{"compound": "MgRuSn", "space_group": "P4/nmm", "method": "a learned potential, quasi-harmonic to first order, at constant pressure, on a structure that the potential relaxed and DFT didn't", "MLIP-predicted specific heat at constant pressure at 300 K [J/(mol K)]": 71.1}
{"compound": "Fe2O4Sr", "space_group": "Cmc21", "method": "a learned potential, harmonic, on a structure that the potential relaxed and DFT didn't", "first phononic band gap edge ratio from a machine-learned interatomic potential (upper/lower, 1 when there is no gap)": 1.03, "zero-point energy from a machine-learned potential [meV per atom]": 61.2, "vibrational entropy at 298 K by a learned potential [J/(mol K)]": 159.6}
{"compound": "Ni3Sb4Th3", "space_group": "I-43d", "system": "element: Sb", "method": "r²SCAN, harmonic, at constant volume", "molar heat capacity at constant volume at 298 K (harmonic, r²SCAN) [J/(mol K)]": 241}
{"compound": "AlIn2Sb3", "space_group": "Imm2", "method": "DFT (PBEsol)", "wavenumber of the lowest-lying optical phonon at the Brillouin zone centre (negative if imaginary) [cm-1]": 41.76, "orientation-averaged linear thermal expansion coefficient αL(300 K) [10⁻⁶/K]": 4.635, "Grüneisen parameter at 300 K": 0.534, "heat capacity at 300 K under constant pressure [J/(mol K)]": 142.74, "entropy at 298.15 K [J/(mol K)]": 244.44}
{"compound": "CuScSn", "space_group": "P63mc", "system": "temperature: 300", "method": "self-consistent phonons (a learned potential corrected by r²SCAN, on DFT's structure as the potential relaxed it when warm)", "SCPH phonon entropy Sph(300 K) from an ML potential with an r²SCAN correction [J/(mol K)]": 101.4, "temperature above which the structure is dynamically stable by SCPH with a machine-learning potential corrected to r2SCAN [K]": 0.0, "anharmonicity score at 300 K for classical nuclei from SCPH with an r²SCAN-corrected ML potential": 0.19}
{"compound": "CsCl-type CaPd", "method": "PBEsol, harmonic, at constant volume", "constant-volume heat capacity at 298 K (PBEsol, harmonic approximation) [J/(mol K)]": 48.2}
{"compound": "wolframite-type O4ScTa", "space_group": "P2/c", "method": "DFT (PBEsol)", "wavenumber of the lowest-lying optical phonon at the Brillouin zone centre (negative if imaginary) [cm-1]": 113.9, "orientation-averaged linear thermal expansion coefficient αL(300 K) [10⁻⁶/K]": 3.706, "Grüneisen parameter at 300 K": 0.755, "heat capacity at 300 K under constant pressure [J/(mol K)]": 113.04, "entropy at 298.15 K [J/(mol K)]": 107.82}
{"compound": "LuO4Pa", "space_group": "I41/amd", "method": "PBEsol, harmonic", "ratio of upper to lower edge frequency of the lowest phonon band gap (PBEsol, 1 if no gap)": 1, "zero-point vibrational energy calculated with PBEsol [meV per atom]": 59.6, "phonon entropy at 298 K calculated with the PBEsol functional [J/(mol K)]": 128.4, "constant-volume heat capacity at 298 K (PBEsol, harmonic approximation) [J/(mol K)]": 119.4}
{"compound": "KF", "space_group": "Fm-3m", "system": "at 15 GPa", "method": "DFT (PBEsol)", "heat capacity at 300 K under constant pressure [J/(mol K)]": 44.68, "entropy at 298.15 K [J/(mol K)]": 52.26, "measured": "KF (Fm-3m) at ambient pressure: heat capacity 48.4 J/(mol K) (273 K), standard entropy 66.57 J/(mol K) (298 K)"}
{"compound": "Ba2NiUO6", "space_group": "Fm-3m", "method": "harmonic phonons (r²SCAN+U, with PBE+U's Born charges)", "r2SCAN+U top-to-bottom frequency ratio of the first phonon gap (1 if gapless)": 1.04, "zero-point energy (r2SCAN+U) [meV per atom]": 49.9, "r2SCAN+U vibrational entropy S_vib at 298 K [J/(mol K)]": 262, "harmonic lattice specific heat at T = 298 K at the r²SCAN+U level [J/(mol K)]": 211, "octahedral rotation mode frequency from r2SCAN+U (negative values denote imaginary modes) [cm-1]": 59}
{"compound": "Al2Ba3La2O11", "space_group": "I4/mmm", "method": "PBEsol, harmonic, at constant volume", "constant-volume heat capacity at 298 K (PBEsol, harmonic approximation) [J/(mol K)]": 365}